Calculated properties

We ran r²SCAN+rVV10 on CuMnOSe (P4/nmm) and found that its unit-cell volume (8 atoms) is 136.1 Å³.
When Rb2ZnGeS4 (I-42m) is calculated with LDA, the unit-cell volume is 371.6 Å³ and the number of formula units Z is 2.
We ran PBEsol on LiCrF4 (lithium chromium fluoride) (P2/m) and found that its unit-cell volume is 64.40 Å³ and its number of atoms in the cell is 6.
We ran LDA on tetragonal strontium hafnate and found that its unit-cell volume is 262.1 Å³ and its number of formula units Z is 4.